Calculated properties

Task: estimate the DFT-HSE06 result for monoclinic Al2BiSbTe4 (P2/m) (under 3 GPa).
Answer: density of states N(E) averaged over approximately E_F ± 0.2 eV 0.364 states/eV per atom

Task: estimate the TM result for the (110) surface of cubic Sc2RuIr intermetallic (Fm-3m) (9.0 Å slab).
Answer: density of states N(E) averaged over approximately E_F ± 0.2 eV 0.835 states/eV per atom

Q: What does DFT (LDA) give for CsCl-type RuZr?
A: The density of states N(E) averaged over approximately E_F ± 0.2 eV is 0.323 states/eV per atom and the average Fermi velocity is 7.002 10⁵ m/s.

Task: estimate the AM05 result for tetragonal Mg4AuCu intermetallic (I422).
Answer: density of states N(E) averaged over approximately E_F ± 0.2 eV 0.345 states/eV per atom

Q: What does DFT-r2SCAN give for tetragonal MoWIr4In2 intermetallic (P4/mmm)?
A: The density of states N(E) averaged over approximately E_F ± 0.2 eV is 0.468 states/eV per atom.

Q: What does DFT (LDA) give for cubic HfTiMoCo intermetallic (F-43m)?
A: The density of states N(E) averaged over approximately E_F ± 0.2 eV is 0.983 states/eV per atom and the average Fermi velocity is 2.896 10⁵ m/s.

Task: estimate the SCAN result for CoAgCuAl (Pmmm) (on the lattice of PtAgCuAl).
Answer: density of states N(E) averaged over approximately E_F ± 0.2 eV 0.326 states/eV per atom, average Fermi velocity 7.492 10⁵ m/s, spin polarisation in the vicinity of the Fermi level -8.62 % and largest atomic spin magnetic moment 1.827 μ_B

Task: estimate the GAM result for the (100) surface of CaCoMnGe2 (I-4m2) (5.9 Å film).
Answer: density of states N(E) averaged over approximately E_F ± 0.2 eV 0.750 states/eV per atom and largest atomic spin magnetic moment 3.505 μ_B

Task: estimate the DFT-r2SCAN result for tetragonal RuRh2Al3 intermetallic (P4/mmm) (remark: doubtful).
Answer: density of states N(E) averaged over approximately E_F ± 0.2 eV 0.266 states/eV per atom

Task: estimate the DFT-HSE06 result for rhombohedral scandium antimonide (Sc3Sb2) (R-3m) (with the lattice vectors of Sc3Bi2).
Answer: density of states N(E) averaged over approximately E_F ± 0.2 eV 0.763 states/eV per atom

Q: What does AM05 give for tetragonal barium cadmium indium silicide (Ba2Cd4InSi3) (P-4m2)?
A: The density of states N(E) averaged over approximately E_F ± 0.2 eV is 0.289 states/eV per atom.

Task: estimate the DFT-PBEsol result for rhombohedral Mn3Ru4Zn intermetallic (R-3m).
Answer: density of states N(E) averaged over approximately E_F ± 0.2 eV 0.753 states/eV per atom, spin polarisation in the vicinity of the Fermi level 59.82 % and largest atomic spin magnetic moment 2.684 μ_B

Task: estimate the DFT-r2SCAN result for orthorhombic PtHg4Cu3 intermetallic (Pmmm).
Answer: density of states N(E) averaged over approximately E_F ± 0.2 eV 0.281 states/eV per atom

Q: What does LDA (VWN) give for bcc gold?
A: The density of states N(E) averaged over approximately E_F ± 0.2 eV is 0.287 states/eV per atom and the average Fermi velocity is 13.78 10⁵ m/s.

Task: estimate the DFT-r2SCAN result for tetragonal barium magnesium germanide (BaMg2Ge2) (I4/mmm).
Answer: density of states N(E) averaged over approximately E_F ± 0.2 eV 0.231 states/eV per atom, free-carrier plasma energy averaged over all directions 1.893 eV, ab-plane unscreened plasma frequency 1.874 eV, Drude plasma energy ħω_p along the c axis 1.930 eV, direction-averaged ρλ 67.99 10⁻¹⁶ Ω m² and resistivity–mean free path product in the basal plane 70.46 10⁻¹⁶ Ω m²

Q: What does DFT-r2SCAN give for rhombohedral Ca2Ni3Sn intermetallic (R-3m)?
A: The density of states N(E) averaged over approximately E_F ± 0.2 eV is 0.575 states/eV per atom, the free-carrier plasma energy averaged over all directions is 4.132 eV, the ab-plane unscreened plasma frequency is 3.366 eV, the Drude plasma energy ħω_p along the c axis is 5.346 eV, the direction-averaged ρλ is 13.26 10⁻¹⁶ Ω m² and the resistivity–mean free path product in the basal plane is 18.28 10⁻¹⁶ Ω m².

Task: estimate the v2-sregTM result for monoclinic barium lanthanum zirconium oxide (Ba2LaZrO6) (C2/m) (-0.8% uniaxial strain parallel to [010]).
Answer: density of states N(E) averaged over approximately E_F ± 0.2 eV 1.088 states/eV per atom

Q: What does AM05 give for trigonal Nb3Co2Cu intermetallic (P-3m1)?
A: The density of states N(E) averaged over approximately E_F ± 0.2 eV is 0.855 states/eV per atom.

Task: estimate the OFR2 result for rhombohedral barium tantalum phosphide (BaTaP2) (R-3m).
Answer: density of states N(E) averaged over approximately E_F ± 0.2 eV 0.560 states/eV per atom and average Fermi velocity 4.204 10⁵ m/s

Task: estimate the DFT-r2SCAN result for the (010) surface of La3Ga3Ge (Imm2) (11.1 Å film).
Answer: density of states N(E) averaged over approximately E_F ± 0.2 eV 0.723 states/eV per atom

Q: What does DFT-r2SCAN give for monoclinic La2Ag3Ga intermetallic (Cm)?
A: The density of states N(E) averaged over approximately E_F ± 0.2 eV is 0.658 states/eV per atom, the free-carrier plasma energy averaged over all directions is 2.958 eV and the direction-averaged ρλ is 24.37 10⁻¹⁶ Ω m².

Q: What does r2SCAN-L give for Pt2Mo-type VNi2 ((001) biaxial strain, ε_∥ = -2.4%, ε_⊥ = 0)?
A: The density of states N(E) averaged over approximately E_F ± 0.2 eV is 0.788 states/eV per atom and the average Fermi velocity is 3.702 10⁵ m/s.

Task: estimate the DFT-PBEsol result for NiAs-type palladium monotelluride (+2.4% uniaxial strain parallel to [1-100]).
Answer: density of states N(E) averaged over approximately E_F ± 0.2 eV 0.508 states/eV per atom, E_strain 2.393 meV/atom and uniaxial tensile stress (negative in compression) 1.538 GPa

Q: What does rev-vdW-DF2 give for tetragonal yttrium bismuth oxide (Y2BiO2) (I4/mmm) (biaxial ε_∥ = +2.4%, (100) plane)?
A: The density of states N(E) averaged over approximately E_F ± 0.2 eV is 0.124 states/eV per atom and the mean biaxial stress (tension positive) is 2.480 GPa.